Within DD-RSH-CAM, Nb incorporated on the Si sublattice in Si2ON2 [Cmc21] is found to have a zero phonon line (electron capture at charge +1) of 4.29 eV, a relaxation energy (electron capture at charge +1) of 0.96 eV, a mean phonon energy (electron capture at charge +1) of 115 meV, a lower bound on the Huang Rhys factor (electron capture at charge +1) of 8.3, a classical barrier to nonradiative capture (electron capture at charge +1) of 2.87 eV and an emission peak if radiative (electron capture at charge +1) of 3.32 eV.
Cl incorporated on the O sublattice in karrooite (MgTi2O5) (Wyck. 8f, x/a = 0, y/b = 0.05, z/c = 0.11) was studied in r²SCAN with HSE06 band edges (remark: further charges may be stable), where its zero phonon line (hole capture at charge 0) equals 3.97 eV, its relaxation energy (hole capture at charge 0) equals 0.71 eV, its mean phonon energy (hole capture at charge 0) equals 82 meV, its lower bound on the Huang Rhys factor (hole capture at charge 0) equals 8.7, its classical barrier to nonradiative capture (hole capture at charge 0) equals 3.71 eV and its emission peak if radiative (hole capture at charge 0) equals 3.25 eV.
Within r²SCAN with HSE06 band edges, a Pb monovacancy in Pb3GeO5 [P21] (site 2a: 0.01 0 0.02) (remark: further charges may be stable) is found to have a zero phonon line (electron capture at charge +2) of 2.24 eV, a relaxation energy (electron capture at charge +2) of 0.56 eV, a mean phonon energy (electron capture at charge +2) of 51 meV, a classical barrier to nonradiative capture (electron capture at charge +2) of 1.26 eV, an emission peak if radiative (electron capture at charge +2) of 1.68 eV and an emission width at 300 K (electron capture at charge +2) of 0.46 eV.
Within r²SCAN with HSE06 band edges, Al on Si's site in SrY2Si3O10 [P-1] (site 2i at 0.17 0.86 0.33) (remark: further charges may be stable) is found to have a zero phonon line (electron capture at charge 0) of 5.28 eV, a relaxation energy (electron capture at charge 0) of 1.55 eV, a mean phonon energy (electron capture at charge 0) of 66 meV, a lower bound on the Huang Rhys factor (electron capture at charge 0) of 23.5, a classical barrier to nonradiative capture (electron capture at charge 0) of 2.26 eV and an emission peak if radiative (electron capture at charge 0) of 3.74 eV.
An interstitial Pd atom in 3C-SiC was studied in DD-RSH-CAM (remark: further charges may be stable), where its zero phonon line (electron capture at charge +1) equals 1.32 eV, its relaxation energy (electron capture at charge +1) equals 0.48 eV, its mean phonon energy (electron capture at charge +1) equals 62 meV, its classical barrier to nonradiative capture (electron capture at charge +1) equals 0.36 eV, its emission peak if radiative (electron capture at charge +1) equals 0.83 eV and its emission width at 300 K (electron capture at charge +1) equals 0.45 eV.
A Si monovacancy in ordered Ge0.4375Si0.5625 [Pm] (site 1a: 0.13 0 0.12) was studied in r²SCAN with HSE06 band edges, where its zero phonon line (hole capture at charge -2) equals 0.78 eV, its relaxation energy (hole capture at charge -2) equals 0.14 eV, its mean phonon energy (hole capture at charge -2) equals 20 meV, its lower bound on the Huang Rhys factor (hole capture at charge -2) equals 6.9, its classical barrier to nonradiative capture (hole capture at charge -2) equals 0.75 eV and its emission peak if radiative (hole capture at charge -2) equals 0.65 eV.
Within r²SCAN with HSE06 band edges, Ti incorporated on the Al sublattice in BaAl2(P2O7)2 [P-1] is found to have a zero phonon line (hole capture at charge 0) of 3.95 eV, a relaxation energy (hole capture at charge 0) of 1.12 eV, a mean phonon energy (hole capture at charge 0) of 106 meV, a lower bound on the Huang Rhys factor (hole capture at charge 0) of 10.5, a classical barrier to nonradiative capture (hole capture at charge 0) of 1.79 eV and an emission peak if radiative (hole capture at charge 0) of 2.83 eV.
Within r²SCAN+rVV10 with HSE06 band edges, S on the Bi site in Bi2Se2S [R3m] (site 3a: 0 0 0.2) is found to have a zero phonon line (hole capture at charge 0) of 0.74 eV, a relaxation energy (hole capture at charge 0) of 0.44 eV, a mean phonon energy (hole capture at charge 0) of 11 meV, a lower bound on the Huang Rhys factor (hole capture at charge 0) of 41.3 and a classical barrier to nonradiative capture (hole capture at charge 0) of 0.05 eV.
As incorporated on the Se sublattice in HfSe3 [P21/m] (2e (0.61, 0.25, 0.83)) was studied in r²SCAN+rVV10 with HSE06 band edges, where its zero phonon line (hole capture at charge -1) equals 0.52 eV, its relaxation energy (hole capture at charge -1) equals 0.16 eV, its mean phonon energy (hole capture at charge -1) equals 16 meV, its lower bound on the Huang Rhys factor (hole capture at charge -1) equals 9.5, its classical barrier to nonradiative capture (hole capture at charge -1) equals 0.21 eV and its emission peak if radiative (hole capture at charge -1) equals 0.36 eV.
Within r²SCAN with HSE06 band edges, a N monovacancy in MgTiN2 [R-3m] (remark: further charges may be stable; By its imaginary polar vibration the perfect crystal would distort at 0 K, and these numbers are for the undistorted form) is found to have a zero phonon line (hole capture at charge +2) of 0.80 eV, a relaxation energy (hole capture at charge +2) of 0.46 eV, a mean phonon energy (hole capture at charge +2) of 60 meV, a lower bound on the Huang Rhys factor (hole capture at charge +2) of 7.8 and a classical barrier to nonradiative capture (hole capture at charge +2) of 0.06 eV.
Within r²SCAN with HSE06 band edges, F on O's site in AgMgVO4 [Pnma] (site 4c at 0.38 0.25 0.71) (remark: further charges may be stable) is found to have a zero phonon line (hole capture at charge 0) of 2.62 eV, a relaxation energy (hole capture at charge 0) of 0.76 eV, a mean phonon energy (hole capture at charge 0) of 75 meV, a lower bound on the Huang Rhys factor (hole capture at charge 0) of 10.1, a classical barrier to nonradiative capture (hole capture at charge 0) of 1.15 eV and an emission peak if radiative (hole capture at charge 0) of 1.87 eV.
Within r²SCAN with HSE06 band edges, interstitial Mg in MgTeO4 [P2/c] (remark: further charges may be stable) is found to have a zero phonon line (hole capture at charge 0) of 2.80 eV, a relaxation energy (hole capture at charge 0) of 0.94 eV, a mean phonon energy (hole capture at charge 0) of 68 meV, a lower bound on the Huang Rhys factor (hole capture at charge 0) of 13.8, a classical barrier to nonradiative capture (hole capture at charge 0) of 0.92 eV and an emission peak if radiative (hole capture at charge 0) of 1.86 eV.
A S monovacancy in HfSnS3 [Pnma] (Wyckoff position 4c at (0.27, 0.25, 0.22)) was studied in r²SCAN+rVV10 with HSE06 band edges (remark: further charges may be stable), where its zero phonon line (hole capture at charge 0) equals 0.95 eV, its relaxation energy (hole capture at charge 0) equals 0.29 eV, its mean phonon energy (hole capture at charge 0) equals 21 meV, its lower bound on the Huang Rhys factor (hole capture at charge 0) equals 13.8, its classical barrier to nonradiative capture (hole capture at charge 0) equals 0.38 eV and its emission peak if radiative (hole capture at charge 0) equals 0.66 eV.
Fe incorporated on the Ga sublattice in GaAl2Sb3 [Cc] was studied in r²SCAN+rVV10 with HSE06 band edges, where its zero phonon line (electron capture at charge 0) equals 1.02 eV, its relaxation energy (electron capture at charge 0) equals 0.07 eV, its emission peak if radiative (electron capture at charge 0) equals 0.95 eV and its emission width at 300 K (electron capture at charge 0) equals 0.14 eV.
Mg incorporated on the Y sublattice in LaY3O6 [C2] (Wyckoff position 4c at (0.24, 0.28, 0.74)) was studied in r²SCAN with HSE06 band edges, where its zero phonon line (electron capture at charge 0) equals 4.07 eV, its relaxation energy (electron capture at charge 0) equals 1.29 eV, its mean phonon energy (electron capture at charge 0) equals 53 meV, its lower bound on the Huang Rhys factor (electron capture at charge 0) equals 24.3, its classical barrier to nonradiative capture (electron capture at charge 0) equals 1.49 eV and its emission peak if radiative (electron capture at charge 0) equals 2.78 eV.
Within r²SCAN+rVV10 with HSE06 band edges, Ir incorporated on the W sublattice in 2H-WSe2 (remark: further charges may be stable) is found to have a zero phonon line (electron capture at charge +1) of 0.82 eV, a relaxation energy (electron capture at charge +1) of 0.09 eV, a mean phonon energy (electron capture at charge +1) of 18 meV, a lower bound on the Huang Rhys factor (electron capture at charge +1) of 5.1, a classical barrier to nonradiative capture (electron capture at charge +1) of 1.47 eV and an emission peak if radiative (electron capture at charge +1) of 0.73 eV.
Within r²SCAN+rVV10 with HSE06 band edges, interstitial S in Ge2SiS4 [P21/c] (remark: further charges may be stable) is found to have a zero phonon line (electron capture at charge +2) of 2.66 eV, a relaxation energy (electron capture at charge +2) of 1.47 eV, a mean phonon energy (electron capture at charge +2) of 21 meV, a lower bound on the Huang Rhys factor (electron capture at charge +2) of 69.2, a classical barrier to nonradiative capture (electron capture at charge +2) of 0.24 eV and an emission peak if radiative (electron capture at charge +2) of 1.19 eV.
Within r²SCAN with HSE06 band edges, Ag vacancy in AgIn(SO4)2 [C2/m] (remark: further charges may be stable) is found to have a zero phonon line (electron capture at charge 0) of 2.99 eV, a relaxation energy (electron capture at charge 0) of 0.95 eV, a mean phonon energy (electron capture at charge 0) of 78 meV, a classical barrier to nonradiative capture (electron capture at charge 0) of 1.10 eV, an emission peak if radiative (electron capture at charge 0) of 2.05 eV and an emission width at 300 K (electron capture at charge 0) of 0.67 eV.
Within r²SCAN with HSE06 band edges, interstitial Mg in Mg6TiO8 [Fm-3m] (remark: further charges may be stable) is found to have a zero phonon line (hole capture at charge +1) of 3.79 eV, a relaxation energy (hole capture at charge +1) of 0.97 eV, a mean phonon energy (hole capture at charge +1) of 77 meV, a lower bound on the Huang Rhys factor (hole capture at charge +1) of 12.5, a classical barrier to nonradiative capture (hole capture at charge +1) of 2.05 eV and an emission peak if radiative (hole capture at charge +1) of 2.82 eV.
Within r²SCAN+rVV10 with HSE06 band edges, C incorporated on the Sb sublattice in K2AgSb [Cmcm] is found to have a zero phonon line (hole capture at charge -1) of 1.36 eV, a relaxation energy (hole capture at charge -1) of 0.16 eV, an emission peak if radiative (hole capture at charge -1) of 1.20 eV and an emission width at 300 K (hole capture at charge -1) of 0.21 eV.
Within HSE06, Al incorporated on the W sublattice in tungstenite (WS2) [P63/mmc] (remark: further charges may be stable) is found to have a zero phonon line (electron capture at charge 0) of 1.20 eV, a relaxation energy (electron capture at charge 0) of 0.06 eV, an emission peak if radiative (electron capture at charge 0) of 1.14 eV and an emission width at 300 K (electron capture at charge 0) of 0.13 eV.
Within r²SCAN+rVV10 with HSE06 band edges, a Se monovacancy in La3ZnGaSe7 [P63] (Wyckoff position 6c at (0.09, 0.57, 0.73)) (remark: further charges may be stable) is found to have a zero phonon line (electron capture at charge +2) of 1.39 eV, a relaxation energy (electron capture at charge +2) of 0.84 eV, a mean phonon energy (electron capture at charge +2) of 6 meV, a lower bound on the Huang Rhys factor (electron capture at charge +2) of 151.4, a classical barrier to nonradiative capture (electron capture at charge +2) of 0.09 eV and an emission peak if radiative (electron capture at charge +2) of 0.56 eV.
Within r²SCAN with HSE06 band edges, a B monovacancy in Mg2(BO3)F [Pnma] is found to have a zero phonon line (electron capture at charge -1) of 3.30 eV.
Within r²SCAN+rVV10 with HSE06 band edges, Mo on the Te site in In2MoO4(TeO3)2 [P21/c] (4e (0.39, 0.23, 0.76)) is found to have a zero phonon line (hole capture at charge +1) of 2.18 eV, a relaxation energy (hole capture at charge +1) of 1.07 eV, a mean phonon energy (hole capture at charge +1) of 61 meV, a classical barrier to nonradiative capture (hole capture at charge +1) of 0.29 eV, an emission peak if radiative (hole capture at charge +1) of 1.11 eV and an emission width at 300 K (hole capture at charge +1) of 0.66 eV.
Within DD-RSH-CAM, interstitial P in anatase TiO2 [I41/amd] is found to have a zero phonon line (hole capture at charge +4) of 3.78 eV, a relaxation energy (hole capture at charge +4) of 1.18 eV, a mean phonon energy (hole capture at charge +4) of 89 meV, a lower bound on the Huang Rhys factor (hole capture at charge +4) of 13.3, a classical barrier to nonradiative capture (hole capture at charge +4) of 1.43 eV and an emission peak if radiative (hole capture at charge +4) of 2.60 eV.
Within r²SCAN with HSE06 band edges, Li incorporated on the Ca sublattice in Ca6GaN5 [P63/mcm] is found to have a zero phonon line (electron capture at charge 0) of 0.93 eV, a relaxation energy (electron capture at charge 0) of 0.40 eV, a mean phonon energy (electron capture at charge 0) of 50 meV, a lower bound on the Huang Rhys factor (electron capture at charge 0) of 8.0, a classical barrier to nonradiative capture (electron capture at charge 0) of 0.17 eV and an emission peak if radiative (electron capture at charge 0) of 0.53 eV.
Within r²SCAN with HSE06 band edges, a H monovacancy in K3ErSi3O8(OH)2 [Pnma] is found to have a zero phonon line (electron capture at charge 0) of 4.59 eV, a relaxation energy (electron capture at charge 0) of 1.69 eV, a mean phonon energy (electron capture at charge 0) of 73 meV, an emission peak if radiative (electron capture at charge 0) of 2.90 eV and an emission width at 300 K (electron capture at charge 0) of 0.88 eV.
A N monovacancy in BN [F-43m] was studied in r²SCAN with HSE06 band edges (remark: further charges may be stable), where its zero phonon line (hole capture at charge -3) equals 4.17 eV, its relaxation energy (hole capture at charge -3) equals 0.55 eV, its mean phonon energy (hole capture at charge -3) equals 106 meV, its lower bound on the Huang Rhys factor (hole capture at charge -3) equals 5.1, its classical barrier to nonradiative capture (hole capture at charge -3) equals 6.03 eV and its emission peak if radiative (hole capture at charge -3) equals 3.63 eV.
C on O's site in RbZn2(HPO4)(PO4) [P-1] (site 2i at 0.43 0.7 0.55) was studied in r²SCAN with HSE06 band edges, where its zero phonon line (hole capture at charge 0) equals 3.22 eV, its relaxation energy (hole capture at charge 0) equals 1.69 eV, its mean phonon energy (hole capture at charge 0) equals 88 meV, its classical barrier to nonradiative capture (hole capture at charge 0) equals 0.34 eV, its emission peak if radiative (hole capture at charge 0) equals 1.53 eV and its emission width at 300 K (hole capture at charge 0) equals 0.94 eV.
Within r²SCAN with HSE06 band edges, a K monovacancy in KH4F5 [I41/a] (remark: further charges may be stable) is found to have a zero phonon line (electron capture at charge 0) of 6.00 eV, a relaxation energy (electron capture at charge 0) of 3.64 eV, an emission peak if radiative (electron capture at charge 0) of 2.36 eV and an emission width at 300 K (electron capture at charge 0) of 1.76 eV.
Within r²SCAN with HSE06 band edges, Hf on the Bi site in Bi6HfO8(PO4)2 [C2] (Wyckoff position 4c at (0.17, 0.5, 0.68)) (remark: further charges may be stable) is found to have a zero phonon line (hole capture at charge 0) of 3.76 eV, a relaxation energy (hole capture at charge 0) of 1.46 eV, a mean phonon energy (hole capture at charge 0) of 36 meV, a lower bound on the Huang Rhys factor (hole capture at charge 0) of 40.4, a classical barrier to nonradiative capture (hole capture at charge 0) of 0.90 eV and an emission peak if radiative (hole capture at charge 0) of 2.30 eV.
N incorporated on the O sublattice in scheelite CaWO4 was studied in r²SCAN with HSE06 band edges, where its zero phonon line (electron capture at charge 0) equals 3.40 eV, its relaxation energy (electron capture at charge 0) equals 0.99 eV, its mean phonon energy (electron capture at charge 0) equals 68 meV, its lower bound on the Huang Rhys factor (electron capture at charge 0) equals 14.7 and its emission peak if radiative (electron capture at charge 0) equals 2.41 eV.